Simulation summary

formula; symmetry; theory; remark; total spin moment per formula unit [μB]
FeCo3; Pm-3m; SCAN; -; 8.14
Mn3AlC; Pm-3m; PBEsol; -; 3.71
CoTiTe; F-43m; LDA; -; 0.00
V2Fe3Al; P4/mmm; AM05; other calculations of this phase find no net moment; 0.77
r-BS; R-3m; rev-vdW-DF2; -; 0.00
V6Ga2N; I4/mmm; r2SCAN; -; 0.00
CsEuS2; R-3m; PBEsol; -; 6.0
L12 FePt3; Pm-3m; BLYP; other calculations of this phase find no net moment; 4.27
Cs2MgBr4; Pnma; r2SCAN; -; 0.00
BaGe2TeSe4; I4_122; r2SCAN+rVV10; -; 0.00
Al2SnO5; Cmcm; r2SCAN; -; 0.00
delafossite-type CuTaN2; -; r2SCAN; -; 0.00
2H-MoS2; -; rev-vdW-DF2; -; 0.00
hexagonal FeSe; P6_3/mmc; PBEsol; other calculations of this phase find no net moment; 1.80
Cd2MnS3; Cm; r2SCAN; -; 0.00
LiOsWO6; P321; r2SCAN; -; 0.00
LuMgCo4; F-43m; r2SCAN; -; 5.72
AgMnO2; P6_3/mmc; vdW-DF; not the ground state; 3.94
SbVS4; P3m1; PBE+D3(BJ); another spin order may be lower; 1.05
Y2Ga3Al3(BO3)8; P1; HSE06; -; 0.00
LiFe6Ge4; R-3m; PW91; other calculations of this phase find no net moment; 9.03
Rb2Ba2Te3; P2_13; r2SCAN+rVV10; -; 0.00
CaCrCl5; C2/c; PBE; another spin order may be lower; 3.00
PbBi; Amm2; r2SCAN; -; 0.00
Y-123 (Ba2YCu3O7); -; PBEsol; -; 0.00
SrS3; P-42_1m; r2SCAN; -; 0.00
CsNdTe4; P4/nbm; r2SCAN+rVV10; 4f moments left out; 0.00
Ni3Fe; Pmmn; PBEsol; -; 4.47
BaBiTeS2; Cmce; r2SCAN+rVV10; -; 0.00
Y2TiAlN; P4/mmm; r2SCAN; -; 1.76
MgCo2Al6O12; I4_1/amd; r2SCAN+U; -; 0.00
Ti3Ru2Al3; Pmm2; revTPSS; another spin order may be lower; 0.66